First-principles data

| formula | symmetry | system | theory | result |
|---|---|---|---|---|
| ordered Cs0.5K1.5Se | P-4m2 | - | PET-MAD-S 1.6 (machine-learned potential) | lowest optical phonon frequency at Γ (imaginary shown as negative) 51.81 1/cm; mean phonon thermal conductivity κ_ph at a temperature of 300 K 0.881 W m-1 K-1; lattice contribution to the thermal conductivity normal to the c axis at 300 K 0.969 W m-1 K-1; lattice thermal conductivity parallel to c (300 K) 0.704 W m-1 K-1; average lattice thermal conductivity of the isotopically pure crystal at 300 K 0.883 W m-1 K-1 |
| MgVO2 | C2/m | +2% uniaxial strain along [100] | HSE06 | largest normal-mode wavenumber at the simulation cell's Brillouin-zone center 567.0 1/cm; maximum local spin moment 2.364 Bohr magnetons; strain energy E_s 3.025 meV/atom; applied uniaxial stress (σ > 0 for tension) 5.023 GPa |